Q: What does DD-r2SCANH with spin-orbit coupling give for Cd2PCl (I-42d)?
A: The DD-r²SCANH direct–fundamental gap difference Eg,dir − Eg is 0.08 eV.